| crystal | symmetry | method | result |
|---|---|---|---|
| C₂H₆O₆Sr | P2₁2₁2₁, no. 19 | r2SCAN+rVV10 | energy above hull 79 meV/atom; cohesive energy 4.63 eV/atom; density 2.34 g/cm³ |
| Tl₂HgBe₂F₈ | R3̄m, no. 166 | r2SCAN+rVV10 | energy above hull 2 meV/atom; cohesive energy 4.19 eV/atom; density 7.21 g/cm³; formation energy with spin-orbit coupling -2.595 eV/atom |
| C₂₄H₃₄N₂O₁₀ | P1̄, no. 2 | r2SCAN+rVV10 | energy above hull 124 meV/atom; cohesive energy 4.74 eV/atom; density 1.40 g/cm³ |
| C10H11Br3N4NiO | P-1 | r2SCAN+rVV10 | energy above hull 236 meV/atom; cohesive energy 4.66 eV/atom; density 2.33 g/cm³ |